Calculated properties

According to HSE06, interstitial O in delafossite CuAlO2 (R-3m) has a transition level above valence band (+1/0) of 0.84 eV, a transition level below conduction band (+1/0) of 2.64 eV, a transition level above valence band (0/-1) of 1.91 eV, a transition level below conduction band (0/-1) of 1.58 eV, a transition level above valence band (-1/-2) of 2.41 eV and a transition level below conduction band (-1/-2) of 1.08 eV. At the r²SCAN level, Ni5AuSe8 (F-43m, No. 216) shows a site moments (Au) of -0.04 μB. At the r²SCAN level, Ta4IrPt3Al4 (Amm2, No. 38) (at 10 GPa) shows a volume of 15 Å³ per atom. According to r2SCAN+rVV10, Ga2Te5 (C2/m, No. 12) (at 300 K) has a frequency below which heat is carried in 100 nm grains (50%) of 42 cm-1 and a frequency below which heat is carried in 100 nm grains (90%) of 98 cm-1. At the r2SCAN+rVV10 level, SrCaSn2As2 (P4mm) shows a band centre from the Fermi level (filled shells, As 4p) of -2.02 eV. According to r²SCAN, HfPdAuZn (F-43m, No. 216) has a states at Fermi level with spin-orbit coupling of 0.49 per eV per atom. At the r²SCAN level, Cu2MgSiS4 (Pmn21) shows a band gap's slope at 300 K (by vibrations at a fixed lattice) of -0.36 meV/K, a band gap's zero point shift (by vibrations at a fixed lattice) of -115 meV and a band gap's shift at 300 K (by vibrations at a fixed lattice) of -177 meV. According to r2SCAN+rVV10 and r2SCAN, In2AlAs3 (I-4m2, No. 119) has an electron Frohlich coupling of 0.095, an electron polaron binding of 3.0 meV, an electron polaron mass of 0.061 m_e, a hole Frohlich coupling of 0.218, a hole polaron binding of 7.0 meV and a hole polaron mass of 0.36 m_e. At the r²SCAN level, ZrTi4Rh (C2/m, No. 12) shows a bulk modulus of 127 GPa. According to r²SCAN, Ru3ZnSi2 (P4/mmm, No. 123) (at 9 GPa) has a volume of 12 Å³ per atom. According to r²SCAN, Mg3AgZn (Cmcm, No. 63) has an elastic constant (C44) of 48.6 GPa, an elastic constant (C55) of 11.7 GPa and an elastic constant (C66) of 49.3 GPa. At the HSE06 level, MnGe3I8 (R-3m, No. 166) shows a calculated band gap of 2.9 eV. At the r²SCAN level, RhZnGe (I4/mmm, No. 139) shows a plasma frequency of 3.43 eV, a rms Fermi velocity of 4.03 ×10⁵ m/s, a resistivity times mean free path of 18.7 ×10⁻¹⁶ Ω m², a lowest plasma frequency of 2.02 eV, a highest plasma frequency of 3.95 eV and a resistivity times mean free path along best axis of 14.2 ×10⁻¹⁶ Ω m². According to HSE06, GdRhH6 (R-3m) has a calculated band gap of 1.8 eV. At the HSE06 level, Ac(SeO4)Cl (C2/m, No. 12) shows a calculated band gap of 4.9 eV. According to r2SCAN+U, Sr2AlMoO6 (I4/mmm, No. 139) has a hole mass (in the ab plane) of 1.7 m_e and a hole mass (along c) of 18 m_e.